r²SCAN+rVV10 run on Er2 S6 Sb1 Tl3 [C2/m] finished: V/N = 25 A^3/atom
an optimally tuned hybrid (PBE-based) run on InPSe2S2 [C2] finished: tuned percentage of short-range HF exchange = 31.9 %, spread Ω of the Wannier function used in the optimal tuning = 2.26 Å²